Simulation summary

[r2SCAN+rVV10] CsRbTe (F-43m): unit cell volume = 655.8 Å³, number of formula units Z = 4
[DFT-r2SCAN] monoclinic C3 Ge3 Mo2 Nb4 (No. 15): volume of the conventional unit cell (48 atoms) = 669.6 Å³
[DFT-PBEsol] orthorhombic Ga1 In1 Sb2 (No. 59): unit-cell volume = 237.7 Å³, number of formula units Z = 2
[r2SCAN+D4] monoclinic Cl3 H3 N1 P1 (No. 8): unit-cell volume (16 atoms) = 265.3 Å³, volume per atom = 16.58 Å³
[WC] cubic perovskite TaAgO3: volume of the conventional unit cell = 62.35 Å³, number of atoms in the cell = 5
[HSE06+D3] tetragonal Ga1 Hg1 In1 Se4 (No. 82): unit cell volume (Z = 2) = 369.7 Å³, volume per atom = 26.41 Å³
[r2SCAN+rVV10] triclinic MgSO3·5H2O (No. 1): conventional cell volume (20 atoms) = 171.0 Å³, volume per atom = 8.550 Å³
[WC] monoclinic F8 Mg3 Zn1 (No. 12): cell volume = 272.6 Å³, number of formula units Z = 2
[PET-MAD-S 1.6 (machine-learned potential)] trigonal Ca2 H1 P1 (No. 164): conventional cell volume (Z = 1) = 94.93 Å³
[DFT-PBEsol] tetragonal Al4 Co1 Ru3 (No. 139): unit-cell volume = 204.0 Å³, number of atoms in the cell = 16
[DFT-r2SCAN] trigonal Cd3 S2 Te1 (No. 164): unit cell volume (Z = 1) = 136.6 Å³, volume per atom = 22.76 Å³
[PET-OMat-S (machine-learned potential)] tetragonal N1 Zr2 (No. 141): unit cell volume = 198.2 Å³, number of atoms in the cell = 12
[DFT-r2SCAN] BiCu2Pd4O8 (I4/mmm): unit cell volume (Z = 2) = 432.9 Å³, volume per atom = 14.43 Å³
[DFT-r2SCAN] orthorhombic Ca2 Mg1 Pd2 (No. 71): cell volume V (Z = 2) = 226.5 Å³
[r2SCAN+D3(BJ)] B3 ZnO: unit-cell volume (Z = 4) = 93.16 Å³
[DFT-r2SCAN] tetragonal Hf3 Sn1 Zn2 (No. 123): unit cell volume = 114.1 Å³, number of atoms in the cell = 6, volume per atom = 19.02 Å³